First-principles data

Formula & Space group & Method & Remark & Result \\
\hline
NbGa$_2$Ba$_3$O$_9$ & P-3m1, no. 164 & r2SCAN meta-GGA & - & volume of the conventional unit cell 195.6 Å³; number of formula units Z 1 \\
Ag2Ge3 & P63/mmc & HSEsol & doubtful: it relaxed to a cell whose proportions differ from the given one's by over 8% & volume of the conventional unit cell 195.0 Å³; number of formula units Z 2; volume per atom 19.50 Å³ \\
WNiRu3 & Cm & GGA-PBEsol & - & volume of the conventional unit cell 132.8 Å³; number of atoms in the cell 10; volume per atom 13.28 Å³ \\
monoclinic AlGaIn2P2As2 & C2, #5 & GGA-PBEsol & - & volume of the conventional unit cell 383.0 Å³; number of formula units Z 2; volume per atom 23.94 Å³ \\
Zn4S3O & Cm & vdW-DF2 & - & volume of the conventional unit cell (Z = 2) 315.7 Å³; volume per atom 19.73 Å³ \\
L12 Rh$_3$Sc & - & DFT-LDA & - & volume of the conventional unit cell (4 atoms) 56.52 Å³ \\
paraelectric TaLiO$_3$ & - & SevenNet-0 (machine-learned potential) & - & volume of the conventional unit cell (hexagonal axes, 30 atoms) 328.8 Å³ \\
Zn$_4$CdSe$_5$ & I-4m2, no. 119 & GGA-PBE & - & volume of the conventional unit cell (20 atoms) 505.6 Å³ \\
VSI & C2/m, no. 12 & r2SCAN+rVV10 & - & volume of the conventional unit cell 294.4 Å³; number of atoms in the cell 12; volume per atom 24.53 Å³ \\
monoclinic Sr4CuCoN4 & C2/m & MACE-MPA-0 (machine-learned potential) & - & volume of the conventional unit cell (20 atoms) 364.0 Å³; volume per atom 18.20 Å³ \\
NbTaCs$_6$Po$_8$ & P-43m, no. 215 & r2SCAN meta-GGA & - & volume of the conventional unit cell 827.2 Å³; number of formula units Z 1; volume per atom 51.70 Å³ \\
Sn$_2$CuAu & P-3m1, no. 164 & PET-MAD-S 1.6 (machine-learned potential) & - & volume of the conventional unit cell (Z = 1) 82.83 Å³; volume per atom 20.71 Å³ \\